First-principles data

Compound & Symmetry & Theory & Closest Zn–Zn contact distance [angstrom] & Minimum gold–zinc bond distance d$_{min}$ [angstrom] & Minimum strontium–gold bond distance d$_{min}$ [angstrom] \\
\hline
SrAu$_6$Zn$_6$ & Immm & r2SCAN & 2.61 & 2.67 & 3.07 \\